Calculated properties

At the r2SCAN+rVV10 level, Li2S(111) grown on Bi4O7(010) shows a work of separation of 0.93 J/m², a shortest distance across of 1.91 Å and an interface dipole of 0.40 eV.
At the r2SCAN level, beta-beryllium oxide shows a quadrupole coupling size (O) of 0.619 MHz and a highest NQR line (O) of 0.170 MHz.
At the r2SCAN level, Sc4Rh3Cu (space group Im-3m, no. 229) shows a shear modulus of 46 GPa and a Young's modulus of 124 GPa.
At the HSE06 level, a defect pair of As replacing Si and Ge replacing Si (As_Si–Ge_Si) in quartz (silica) (space group P3_221, no. 154) shows a metastable transition level above valence band (+1/0) of 4.44 eV and a metastable transition level below conduction band (+1/0) of 3.34 eV.
According to G0W0@r2SCAN (with r2SCAN's spin-orbit coupling added), HfW3Cl10 (space group C2/m, no. 12) (gap: G0W0, wavelength: 589, thickness: 500) has a calculated band gap with spin-orbit coupling of 4.72 eV and a calculated excess of the least direct gap over the band gap with spin-orbit coupling of 0.02 eV.
According to r2SCAN with HSE06 band edges, N replacing O (N_O) in Na2Ta4O11 (space group R-3c, no. 167) (at (0.75, 0, 0.25), Wyckoff 18e, for the growth condition that minimizes the defect's E_f) (remark: further charges may be stable) has a formation energy with Fermi level at valence band top (charge +3) of -3.29 eV, a formation energy with Fermi level at valence band top (charge +2) of -2.09 eV, a formation energy with Fermi level at valence band top (charge +1) of 0.06 eV, a formation energy with Fermi level at valence band top (charge 0) of 2.35 eV and a formation energy with Fermi level at valence band top (charge -1) of 4.37 eV.
At the r2SCAN+rVV10 level, La2SnAs4 (space group P-4m2, no. 115) shows a unscreened plasma energy of free electrons of 3.65 eV, a least unscreened plasma energy over polarisations of 1.73 eV, a lowest plasmon of 14.55 eV, a sunlight absorbed by an opaque piece of 47 %, a daylight through a 10 nm film of 37 % and a width of hyperbolic range of 0.47 eV.
According to r2SCAN, YPd7Zn5 (space group Imm2, no. 44) has a states at the Fermi level per eV per atom of its element (Y 4d) of 0.41, a states at the Fermi level per eV per atom of its element (Pd 4d) of 0.20 and a states at the Fermi level per eV per atom of its element (Zn 3d) of 0.009.
According to r2SCAN, PbLa2ZnS5 (space group I4/mcm) has a volume of 24 Å³ per atom.
According to r2SCAN with HSE06 band edges, Te replacing Sb (Te_Sb) in CoSbS3 (space group Pnma, no. 62) (remark: further charges may be stable) has a transition level above valence band (+1/-1) of 0.70 eV and a transition level below conduction band (+1/-1) of 0.35 eV.
At the r2SCAN+rVV10+SOC level, VMo2TaS8 (space group Pmm2, no. 25) ([010]–[100] shear strain: +4.5%) shows a calculated band gap of 0.0 eV.
At the r2SCAN level, TiMnAs2 (space group P-3m1, no. 164) shows a largest atomic moment of 3.78 μB, a magnetisation of 0.70 T, a size of the spin polarisation at Fermi level of 1 % and a lead of parallel spins over the best other order of 42 meV per magnetic atom.